Calculated properties

| Formula | Space group | Case | Functional | Remark | Surface energy per unit area [J m⁻²] |
|---|---|---|---|---|---|
| (201) Rb$_2$Pb$_2$Te$_3$ surface | C2/c | - | r2SCAN+rVV10 | - | 0.30 |
| (110) ZrNH surface | F-43m | thickness t = 3.5 Å | r2SCAN meta-GGA | - | 1.21 |
| (11-20) chromium diboride surface | R-3m | thickness t = 8.7 Å | DFT (PBEsol) | - | 3.67 |
| (11-20) TlMo$_3$Te$_3$ surface | P6$_3$/m | - | r2SCAN+rVV10 | - | 0.33 |
| (100) AgPSe surface | Pnma | thickness t = 18.4 Å | r2SCAN+SOC | - | 0.22 |
| (21-30) ordered In$_{0.25}$Al$_{0.75}$P surface | P6$_3$mc | - | r2SCAN meta-GGA | - | 0.85 |
| (103) ZnGeSb$_2$ surface | Pmma | - | r2SCAN+rVV10 | - | 0.67 |
| Zr24IrO47 | P1 | (10-2) surface | r2SCAN meta-GGA | may be polar | 1.37 |
| (105) paraelectric lead bismuth niobate surface | - | a different cut | r2SCAN meta-GGA | - | 0.95 |
| (101) orthorhombic dicalcium silicide surface | Pnma | CaSi termination above Ca | r2SCAN meta-GGA | - | 0.89 |
| (01-11) RhPdBi$_2$ surface | P-3m1 | - | r2SCAN+rVV10 | - | 1.04 |
| (101) C$_7$H$_6$AgF$_3$N$_4$O$_3$S surface | P2$_1$ | H termination above F (out of CNHF), CNH (out of CNHF) and 2 C | r2SCAN+rVV10 | - | 0.30 |
| (10-12) InGaSe$_3$ surface | P31c | - | r2SCAN+rVV10 | - | 0.52 |
| C7H4OClF | P21/c | (111) surface | r2SCAN+rVV10 | - | 0.17 |
| (010) wurtzite-derived zinc silicon nitride surface | - | N termination above ZnSi | r2SCAN meta-GGA | - | 2.24 |
| (10-11) PrPdSn surface | P-62m | - | r2SCAN meta-GGA | - | 1.16 |
| (010) silver tetrathiophosphate surface | Pmn2$_1$ | - | r2SCAN meta-GGA | - | 0.18 |
| (110) Ba$_{16}$LaAg$_8$Sc$_7$O$_{32}$ surface | I4/mmm | - | r2SCAN meta-GGA | may be polar | 1.19 |
| (101) LiZnPSe$_4$ surface | I-4 | - | r2SCAN+rVV10 | - | 0.39 |
| (0001) PbPTe$_3$ surface | R-3 | - | r2SCAN+rVV10 | - | 0.13 |
| (010) hafnium germanate surface | Cmmm | thickness t = 13.3 Å | r2SCAN meta-GGA | - | 1.33 |
| (130) Pr$_2$Al$_2$Ge surface | Immm | - | r2SCAN meta-GGA | - | 0.80 |
| (120) CdMnGeO$_4$ surface | Imma | - | r2SCAN+U+rVV10 | - | 1.19 |
| (100) BaAl$_2$Se$_4$ surface | P4/nbm | 2 Se termination above BaAl$_2$ | r2SCAN+rVV10 | - | 0.36 |